Computed values

Tl3VO4 in Imm2, +1.5% uniaxial strain along [100], other dimensions held / GW (G0W0 from HSE06) (remark: doubtful: the step to a band edge, which was taken from another method's bands, may not hold here) / calculated band gap 3.8 eV